Computed values

When Hf5NbC6 (C2/m, no. 12) is calculated with r2SCAN meta-GGA, the ρ is 11.95 g/cc, the energy relative to the most stable decomposition products is -4 meV/atom, the cohesive energy per atom is 8.02 eV per atom and the total DOS at the Fermi energy is 0.16 per eV per atom.

When a Cu_Zn center (site 1 of 4) in Mg3HgZn4Te8 (P3m1, no. 156) (1 in 12) is calculated with DFT (PBEsol), the substitutional energy is 1.26 eV.

We ran r2SCAN+rVV10 on CuInTe2 (I-42d) and found that its thermal pressure slope ∂P_th/∂T along a at 300 K is 1.4 MPa/K, its b-axis thermal pressure coefficient at 300 K is 1.4 MPa/K and its thermal pressure coefficient along the c axis at 300 K is 1.3 MPa/K.

We ran r2SCAN meta-GGA on YZrNi10 (Pmmm, no. 47) and found that its mean Bader charge on yttrium atoms is 1.73 e, its mean Bader charge on zirconium atoms is 1.77 e and its mean Bader charge on nickel atoms is -0.35 e.

We ran r2SCAN+rVV10 on Ag3HBr4 (P21) and found that its electron density-of-states effective mass is 0.29 m₀, its conduction band effective density of states N_c at 300 K is 3.9e+18 cm^-3, its energy difference between the first and second conduction bands is 1.87 eV, its valence-band hole effective mass is 1.3 m₀, its hole density-of-states effective mass is 1.4 m₀ and its effective DOS N_v (T = 300 K) is 4.4e+19 cm^-3.

When CB electrons in KCaCl3 (Pm-3m, no. 221) is calculated with HSE06 + spin-orbit coupling, the absolute Seebeck coefficient S(T = 900 K) at doping level N = 1e+18 cm⁻³ is -537 uV/K, the absolute Seebeck coefficient S(T = 900 K) at doping level N = 1e+19 cm⁻³ is -340 uV/K and the absolute Seebeck coefficient S(T = 900 K) at doping level N = 1e+20 cm⁻³ is -158 uV/K.

We ran r2SCAN meta-GGA on ZrTiN2 (P4/mmm) (at 600 K) and found that its median heat-carrier MFP is 31 nm, its median group velocity v_g of the heat carriers is 4.4 km s⁻¹ and its median τ_ph (heat carriers) is 7.0 ps.

When Rh3VS4 (P-43m, no. 215) is calculated with r2SCAN meta-GGA, the cell volume per atom is 20.4 Å³ per atom.

We ran r2SCAN+rVV10 shifted to the HSE06 gap on Sr2MgSb2 (Cmc21, no. 36) and found that its computed E_onset − E_g is 0.39 eV, its direct optical absorption onset E_onset at 10 μm⁻¹ is 2.43 eV, its absorption coefficient at 589 nm from direct transitions is 2.8 per μm and its ideal solar cell efficiency for a 0.5 μm thick absorber with direct absorption only is 20.4 %.

When the (001) surface of Ti3NbO8 (P2/m) (ending in O over Nb) is calculated with r2SCAN+U, the work function Φ is 4.49 eV.

When a Schottky pair of positive- and negative-ion vacancies in NaBr (rock-salt) is calculated with HSE06 hybrid DFT, the E_form for widely separated, fully ionized defects is 1.79 eV.

We ran r2SCAN meta-GGA on CrPt6Cu5 (Immm) and found that its formation energy is -0.23 eV per atom.

We ran r2SCAN meta-GGA on PdCuAl3 (P3m1, no. 156) and found that its wavelength of the dip in reflectivity is 720 nm and its reflectance R(λ_dip) is 45 %.

We ran r2SCAN+rVV10 on a (110)-oriented surface of ordered In0.75Ga0.25Sb (P-43m, no. 215) (terminated by Sb over 2 In and, on the other side, terminated by InGaSb2 over Sb) and found that its mean surface energy γ is 0.57 J/m² and its azimuthally averaged mean surface stress (tensile > 0) is 0.5 N/m.

We ran r2SCAN+rVV10 on Fm-3m ScSb(100) on top of P63/mmc LaSeF(10-14), lattice match 2 (remark: this method failed a lab check: work of separation) and found that its ideal work of separation is 0.777 J/m².

We ran r2SCAN with HSE06 band edges on a H_i center in Ta4Co5As5 (I-4, no. 82) (in the growth that favours it most) and found that its formation energy (E_F = E_g/2) is 1.04 eV.

We ran r2SCAN meta-GGA on LaAu(CO3)2 (C2/c) and found that its single-crystal elastic constant C44 is 6.0 GPa, its single-crystal elastic constant C55 is 19.0 GPa, its single-crystal elastic constant C66 is 63.3 GPa, its single-crystal elastic constant C15 is -3.3 GPa, its single-crystal elastic constant C25 is -5.4 GPa and its single-crystal elastic constant C35 is 45.7 GPa.

When HfTaMoRh (F-43m, no. 216) is calculated with r2SCAN meta-GGA, the DOS at E_F with SOC is 0.35 per eV per atom.

When Pr2Er3Se6 (C2/m) is calculated with r2SCAN with the coupling to phonons, the γ (r2SCAN) is 14.11 mJ/(mol K²).

When NiWAs2 (P63/mmc, no. 194) is calculated with DFT-LDA, the density of states within about 0.2 eV of the Fermi energy is 0.312 states/eV per atom.

We ran r2SCAN meta-GGA on MoRhPt (Imm2, no. 44) and found that its Mo 4d contribution to N(E_F) in states per eV per Mo atom is 0.75, its Rh 4d contribution to N(E_F) in states per eV per Rh atom is 0.50 and its Pt 5d contribution to N(E_F) in states per eV per Pt atom is 0.30.

When ordered SnSe0.5S1.5 (Cm, no. 8) (at 300 K) is calculated with r2SCAN+rVV10, the median v_g (heat carriers, lowest-κ direction) is 1.3 km s⁻¹ and the median τ of heat-carrying phonons along the direction of lowest κ is 74 ps.

We ran r2SCAN meta-GGA on AcMnIO6 (P312, no. 149) and found that its shortest I–O distance is 1.89 Å, its shortest Mn–O distance is 2.16 Å and its shortest Ac–O distance is 2.53 Å.

We ran r2SCAN meta-GGA on CaFeAuP (P4/nmm) and found that its largest sphere-integrated spin magnetisation is 2.44 μ_B.